{"formula": "monoclinic Cd2Sn2GeO8", "sg": "#12", "xc": "PBEsol", "unit cell volume [Å³]": 357.2, "number of atoms in the cell": 26, "volume per atom [Å³]": 13.74}
{"formula": "orthorhombic ZnY3N", "sg": "#47", "xc": "r²SCAN", "volume of the conventional unit cell (5 atoms) [Å³]": 108.5}